DFT results

Formula & Space group & Case & Theory & Vacuum work function [eV] \\
\hline
SrLaGa4 & P6/mmm & (0001) surface, ending in half a plane of Sr over 2 Ga & r²SCAN & 1.91 \\
Ag3SbF12 & P-1 & (001) surface, ending in half a plane of F over F and 2 F & r²SCAN & 8.88 \\
cubic FeNi7(111) surface & Fm-3m & FeNi3 termination above 4 Ni & r²SCAN & 5.07 \\
tetragonal Au4Rh(101) surface & I4/m & - & r2SCAN+rVV10 & 5.35 \\